DFT results

| Crystal | Symmetry | System | Theory | Remark | Result |
|---|---|---|---|---|---|
| BiB3O6 | Pca21 | Sn on Bi's site | r²SCAN with HSE06 band edges | - | zero-phonon transition energy for electron capture by the q = 0 defect 3.12 eV; Franck–Condon relaxation energy on electron trapping by the 0 charge state 1.24 eV; average phonon energy for electron capture in charge state 0 78 meV; classical NMP barrier (e⁻ capture, initial charge state 0) 0.71 eV; luminescence band maximum for radiative capture of an electron by the defect with charge 0 1.88 eV; photoluminescence linewidth at 300 K for recombination of a conduction-band electron with the defect in charge state 0 0.77 eV |
| columbite-type MgNb2O6 | - | Cl-on-O substitution (Cl_{O}), Wyckoff 8d, x = 0.08, y = 0.12, z = 0.59 | r²SCAN with HSE06 band edges | further charges may be stable | zero-phonon line (ZPL) for hole capture at q = 0 3.81 eV; d_FC (hole capture, initial charge state 0) 0.95 eV; mean energy of the phonons coupled to hole capture by a centre of charge 0 72 meV; Huang–Rhys factor (lower bound) for hole capture in the 0 charge state 13.2; classical barrier for nonradiative hole capture in charge state 0 2.17 eV; peak photon energy emitted if hole capture by the 0 charge state is radiative 2.86 eV |
| RbSb2 | C2/m | C on Sb's site, site 4i at 0.1 0 0.61 | r²SCAN+rVV10 with HSE06 band edges | - | zero-phonon line (ZPL) for hole capture at q = -1 0.54 eV; d_FC (hole capture, initial charge state -1) 0.32 eV; mean energy of the phonons coupled to hole capture by a centre of charge -1 14 meV; Huang–Rhys factor (lower bound) for hole capture in the -1 charge state 22.0; classical barrier for nonradiative hole capture in charge state -1 0.04 eV |
| Cu2WO4 | P-1 | H interstitial (H_{i}) | r²SCAN with HSE06 band edges | - | zero-phonon line (ZPL) for hole capture at q = 0 1.44 eV; d_FC (hole capture, initial charge state 0) 0.36 eV; mean energy of the phonons coupled to hole capture by a centre of charge 0 78 meV; classical barrier for nonradiative hole capture in charge state 0 0.82 eV; peak photon energy emitted if hole capture by the 0 charge state is radiative 1.08 eV; FWHM at 300 K of the luminescence from hole capture by a centre of charge 0 0.41 eV |
| VOF3 | P21/c | O vacancy | r²SCAN+rVV10 with HSE06 band edges | further charges may be stable | zero-phonon line (ZPL) for hole capture at q = 0 3.51 eV; d_FC (hole capture, initial charge state 0) 0.81 eV; mean energy of the phonons coupled to hole capture by a centre of charge 0 65 meV; classical barrier for nonradiative hole capture in charge state 0 2.25 eV; peak photon energy emitted if hole capture by the 0 charge state is radiative 2.70 eV; FWHM at 300 K of the luminescence from hole capture by a centre of charge 0 0.59 eV |
| BaSi4O9 | P-6c2 | C on O's site, site 6k at 0.4 0.26 0.25 | r²SCAN with HSE06 band edges | further charges may be stable | zero-phonon transition energy for electron capture by the q = 0 defect 3.19 eV; Franck–Condon relaxation energy on electron trapping by the 0 charge state 1.33 eV; average phonon energy for electron capture in charge state 0 74 meV; lower bound to the Huang-Rhys S factor for electron capture at a centre in charge state 0 18.1; luminescence band maximum for radiative capture of an electron by the defect with charge 0 1.86 eV |
| YScO3 | Ibca | vacancy on the O sublattice (V_{O}), 16f site at (0.12, 0.11, 0.16) | r²SCAN with HSE06 band edges | further charges may be stable | zero-phonon line (ZPL) for hole capture at q = +1 3.24 eV; mean energy of the phonons coupled to hole capture by a centre of charge +1 51 meV |
| 4H-SnS2 | P63mc | S vacancy, site 2a at 0 0 0.12 | r²SCAN+rVV10 with HSE06 band edges | further charges may be stable | zero-phonon line (ZPL) for hole capture at q = +1 1.22 eV; d_FC (hole capture, initial charge state +1) 0.66 eV; mean energy of the phonons coupled to hole capture by a centre of charge +1 22 meV; Huang–Rhys factor (lower bound) for hole capture in the +1 charge state 29.8; classical barrier for nonradiative hole capture in charge state +1 0.12 eV; peak photon energy emitted if hole capture by the +1 charge state is radiative 0.56 eV |
| Al3O3N | R-3m | vacancy on the O sublattice (V_{O}) | r²SCAN with HSE06 band edges | - | zero-phonon transition energy for electron capture by the q = +1 defect 3.27 eV; average phonon energy for electron capture in charge state +1 71 meV; luminescence band maximum for radiative capture of an electron by the defect with charge +1 2.03 eV |
| Ba3Ti2O7 | Fmm2 | N-on-O substitution (N_{O}), crystallographic site 16e, x/a = 0.24, y/b = 0.09, z/c = 0.27 | r²SCAN with HSE06 band edges | - | zero-phonon transition energy for electron capture by the q = 0 defect 2.13 eV; Franck–Condon relaxation energy on electron trapping by the 0 charge state 1.06 eV; average phonon energy for electron capture in charge state 0 58 meV; lower bound to the Huang-Rhys S factor for electron capture at a centre in charge state 0 18.3; classical NMP barrier (e⁻ capture, initial charge state 0) 0.27 eV; luminescence band maximum for radiative capture of an electron by the defect with charge 0 1.06 eV |
| Y2SiO5 | P21/c | Cl on O's site, site 4e at 0.11 0.12 0.94 | r²SCAN with HSE06 band edges | further charges may be stable | zero-phonon line (ZPL) for hole capture at q = 0 5.52 eV; d_FC (hole capture, initial charge state 0) 1.12 eV; mean energy of the phonons coupled to hole capture by a centre of charge 0 56 meV; Huang–Rhys factor (lower bound) for hole capture in the 0 charge state 19.9; classical barrier for nonradiative hole capture in charge state 0 4.31 eV; peak photon energy emitted if hole capture by the 0 charge state is radiative 4.40 eV |
| TeSe5 | C2 | Cl on Se's site, site 4c at 0.11 0.62 0.82 | r²SCAN+rVV10 with HSE06 band edges | - | zero-phonon transition energy for electron capture by the q = +1 defect 0.79 eV; Franck–Condon relaxation energy on electron trapping by the +1 charge state 0.52 eV; average phonon energy for electron capture in charge state +1 9 meV; lower bound to the Huang-Rhys S factor for electron capture at a centre in charge state +1 60.8; classical NMP barrier (e⁻ capture, initial charge state +1) 0.03 eV |
| HgBeSe2 | I-42d | Eu-on-Hg substitution (Eu_{Hg}) | r²SCAN with HSE06 band edges | - | zero-phonon transition energy for electron capture by the q = +1 defect 1.32 eV; Franck–Condon relaxation energy on electron trapping by the +1 charge state 0.25 eV; average phonon energy for electron capture in charge state +1 21 meV; classical NMP barrier (e⁻ capture, initial charge state +1) 1.17 eV; luminescence band maximum for radiative capture of an electron by the defect with charge +1 1.08 eV; photoluminescence linewidth at 300 K for recombination of a conduction-band electron with the defect in charge state +1 0.27 eV |
| BaTa2O6 | P-31m | Ba interstitial (Ba_{i}) | r²SCAN with HSE06 band edges | further charges may be stable | zero-phonon line (ZPL) for hole capture at q = +1 4.79 eV; d_FC (hole capture, initial charge state +1) 0.73 eV; mean energy of the phonons coupled to hole capture by a centre of charge +1 68 meV; classical barrier for nonradiative hole capture in charge state +1 5.68 eV; peak photon energy emitted if hole capture by the +1 charge state is radiative 4.06 eV; FWHM at 300 K of the luminescence from hole capture by a centre of charge +1 0.56 eV |
| BaZn2Si2O7 | Cmcm | Ni on Zn's site | r²SCAN with HSE06 band edges | - | zero-phonon transition energy for electron capture by the q = +1 defect 3.77 eV; Franck–Condon relaxation energy on electron trapping by the +1 charge state 1.48 eV; average phonon energy for electron capture in charge state +1 63 meV; lower bound to the Huang-Rhys S factor for electron capture at a centre in charge state +1 23.4; classical NMP barrier (e⁻ capture, initial charge state +1) 0.89 eV; luminescence band maximum for radiative capture of an electron by the defect with charge +1 2.29 eV |
| Hf2N2S | Immm | vacancy on the N sublattice (V_{N}) | r²SCAN with HSE06 band edges | - | zero-phonon transition energy for electron capture by the q = +2 defect 1.96 eV; Franck–Condon relaxation energy on electron trapping by the +2 charge state 0.55 eV; average phonon energy for electron capture in charge state +2 44 meV; luminescence band maximum for radiative capture of an electron by the defect with charge +2 1.42 eV |